[r2SCAN] Ta₃C₂N (R32, #155): conventional cell volume (hexagonal axes) = 202.0 Å³, number of formula units Z = 3
[r2SCAN] Ba₄PdO₆ (R3̄c, #167): conventional cell volume (hexagonal axes) = 1150 Å³, number of atoms in the cell = 66, volume per atom = 17.43 Å³
[WC] Hf2GaSb3 (P-4m2): conventional cell volume = 129.8 Å³, number of atoms in the cell = 6
[r2SCAN] Li₃Cu₂Al₃ (R3m, #160): conventional cell volume (hexagonal axes) = 319.4 Å³, number of atoms in the cell = 24
[MACE-MPA-0+D3(BJ) (machine-learned potential)] VBrCl (Cm, #8) (remark: doubtful): conventional cell volume (Z = 2) = 138.3 Å³
[r2SCAN] LiSr3PtO6 (R-3c): conventional cell volume (hexagonal axes) = 895.0 Å³, number of formula units Z = 6
[SevenNet-l3i5 (machine-learned potential)] B₃P₂Sb (Cmc2₁, #36): conventional cell volume (24 atoms) = 327.7 Å³
[HSE06] Sc2Al4O9 (P-3c1): conventional cell volume (Z = 2) = 284.7 Å³, volume per atom = 9.490 Å³